Compound	Space group	Functional	Calculated smallest direct gap [eV]
TiP2S6	R3	GLLB-SC	2.421